Computed values

When a (101)-oriented slab of CoAu<sub>5</sub> (about 11 Å thick ({331} on the underlying cubic axes)) is calculated with HSE12, the density of states within about 0.2 eV of the Fermi level is 0.248 states/eV per atom, the spin polarisation near the Fermi level is -3.07 % and the largest spin moment on one atom is 2.476 μB.

When Mg<sub>5</sub>Pd<sub>4</sub>Pt (P4/mmm) (+2.25% shear strain between [100] and [001]) is calculated with r²SCAN (remark: doubtful), the density of states within about 0.2 eV of the Fermi level is 0.252 states/eV per atom.

We ran rMS-RPBEl on Rh<sub>4</sub>Co<sub>5</sub> (I4/mmm) and found that its density of states within about 0.2 eV of the Fermi level is 1.058 states/eV per atom, its spin polarisation near the Fermi level is -12.55 % and its largest spin moment on one atom is 1.941 μB.

When ordered In<sub>0.8</sub>Ga<sub>0.2</sub>Sb (R-3m) is calculated with PBEsol, the density of states within about 0.2 eV of the Fermi level is 0.572 states/eV per atom.